DFT results

PuNi3-type YNi3 by r2SCAN meta-GGA -> elastic constant (C11) 226 GPa, elastic constant (C12) 116 GPa, elastic constant (C13) 92.5 GPa, elastic constant (C33) 245 GPa, elastic constant (C44) 58.4 GPa, elastic constant (C14) 9.7 GPa
CaLaFeSbO6 [No. 1] by r2SCAN+U -> elastic constant (C45) -1.8 GPa, elastic constant (C46) 3.2 GPa, elastic constant (C56) 1.9 GPa
GeVTe3 [No. 2] by r2SCAN+rVV10 -> elastic constant (C11) 79.5 GPa, elastic constant (C12) 26.3 GPa, elastic constant (C13) 10.0 GPa, elastic constant (C22) 94.2 GPa, elastic constant (C23) 14.4 GPa
SrTeO4 [No. 60] by r2SCAN meta-GGA -> elastic constant (C11) 107 GPa, elastic constant (C12) 59.3 GPa, elastic constant (C13) 53.8 GPa, elastic constant (C22) 154 GPa, elastic constant (C23) 58.7 GPa, elastic constant (C33) 156 GPa
SrAu4In2Al [No. 166] by r2SCAN meta-GGA -> elastic constant (C11) 109 GPa, elastic constant (C12) 72.0 GPa, elastic constant (C13) 41.4 GPa, elastic constant (C33) 72.3 GPa, elastic constant (C44) 6.9 GPa, elastic constant (C14) -4.1 GPa
Sc2Mg3 [No. 123] by r2SCAN meta-GGA -> elastic constant (C11) 65.5 GPa, elastic constant (C12) 41.2 GPa, elastic constant (C13) 41.5 GPa, elastic constant (C33) 60.9 GPa, elastic constant (C44) 53.9 GPa, elastic constant (C66) 57.0 GPa
Pd6GaSb [No. 123] by r2SCAN meta-GGA -> elastic constant (C11) 226 GPa, elastic constant (C12) 145 GPa, elastic constant (C13) 144 GPa, elastic constant (C33) 221 GPa, elastic constant (C44) 72.5 GPa, elastic constant (C66) 68.0 GPa
B [No. 58] by r2SCAN meta-GGA -> elastic constant (C44) 245 GPa, elastic constant (C55) 236 GPa, elastic constant (C66) 269 GPa
Y4RhCu3 [No. 25] by r2SCAN meta-GGA -> elastic constant (C44) 34.2 GPa, elastic constant (C55) 20.4 GPa, elastic constant (C66) 32.2 GPa
CsCa(NO2)3 [No. 146] by r2SCAN meta-GGA -> elastic constant (C11) 44.9 GPa, elastic constant (C12) 17.3 GPa, elastic constant (C13) 23.3 GPa, elastic constant (C33) 43.8 GPa, elastic constant (C44) 19.7 GPa, elastic constant (C14) 5.7 GPa
MgAl2TiO6 [No. 146] by r2SCAN meta-GGA -> elastic constant (C11) 409 GPa, elastic constant (C12) 170 GPa, elastic constant (C13) 112 GPa, elastic constant (C33) 368 GPa, elastic constant (C44) 110 GPa, elastic constant (C14) 21.6 GPa
C5H11O6P [No. 2] by r2SCAN+rVV10 -> elastic constant (C11) 24.0 GPa, elastic constant (C12) 9.7 GPa, elastic constant (C13) 11.2 GPa, elastic constant (C22) 17.6 GPa, elastic constant (C23) 11.1 GPa, elastic constant (C33) 24.1 GPa
Sm2MoO6 [C2/c] by r2SCAN meta-GGA -> elastic constant (C46) 9.7 GPa
Ni3Si [No. 59] by r2SCAN meta-GGA -> elastic constant (C44) 82.9 GPa, elastic constant (C55) 3.2 GPa, elastic constant (C66) 84.3 GPa
Sc6C3Se2 [No. 12] by r2SCAN meta-GGA -> elastic constant (C46) 9.7 GPa
Y3Zr2TaN6 [No. 12] by r2SCAN meta-GGA -> elastic constant (C46) 21.7 GPa
Sc5O6 [C2/m] by r2SCAN meta-GGA -> elastic constant (C11) 301 GPa, elastic constant (C12) 93.7 GPa, elastic constant (C13) 103 GPa, elastic constant (C22) 307 GPa, elastic constant (C23) 107 GPa, elastic constant (C33) 282 GPa
Mn2Pd9Zn [No. 123] by r2SCAN meta-GGA -> elastic constant (C11) 198 GPa, elastic constant (C12) 148 GPa, elastic constant (C13) 146 GPa, elastic constant (C33) 198 GPa, elastic constant (C44) 77.1 GPa, elastic constant (C66) 75.5 GPa
Nb2PtSe4S2 [No. 12] by r2SCAN+rVV10 -> elastic constant (C46) -4.7 GPa
Sc2HfS5 [No. 63] by r2SCAN meta-GGA -> elastic constant (C11) 155 GPa, elastic constant (C12) 47.4 GPa, elastic constant (C13) 55.3 GPa, elastic constant (C22) 81.9 GPa, elastic constant (C23) 30.6 GPa, elastic constant (C33) 125 GPa
V3Fe2Pt3 [Immm] by r2SCAN meta-GGA -> elastic constant (C11) 256 GPa, elastic constant (C12) 141 GPa, elastic constant (C13) 171 GPa, elastic constant (C22) 244 GPa, elastic constant (C23) 164 GPa, elastic constant (C33) 235 GPa
Pd6PtGa2 [No. 69] by r2SCAN meta-GGA -> elastic constant (C11) 231 GPa, elastic constant (C12) 179 GPa, elastic constant (C13) 129 GPa, elastic constant (C22) 199 GPa, elastic constant (C23) 165 GPa, elastic constant (C33) 222 GPa
MgNbZnIn [No. 47] by r2SCAN meta-GGA -> elastic constant (C11) 180 GPa, elastic constant (C12) 78.4 GPa, elastic constant (C13) 62.9 GPa, elastic constant (C22) 193 GPa, elastic constant (C23) 46.0 GPa, elastic constant (C33) 173 GPa
Ni3VSeS3 [No. 160] by r2SCAN meta-GGA -> elastic constant (C11) 79.5 GPa, elastic constant (C12) 27.9 GPa, elastic constant (C13) 41.4 GPa, elastic constant (C33) 78.2 GPa, elastic constant (C44) 33.7 GPa, elastic constant (C14) 9.8 GPa